Compound & Space group & Theory & Unit cell volume [Å³] & Number of atoms in the cell \\
\hline
Sc3Ni2Zn & P4/mmm & r²SCAN & 98.93 & 6 \\